1. rhombohedral NaRhO2(0001)/cubic GaAs(110): r2SCAN+rVV10 with HSE06 band edges valence band offset (NaRhO2 relative to GaAs) 0.131 eV, conduction band offset (NaRhO2 relative to GaAs) 2.07 eV
2. C14H15N3O4 in P-1: r2SCAN+rVV10 mean Bader basin volume V_Bader of C 9.2 Å^3, mean Bader basin volume V_Bader of H 5.0 Å^3, mean Bader basin volume V_Bader of O 16.8 Å^3, mean Bader basin volume V_Bader of N 13.7 Å^3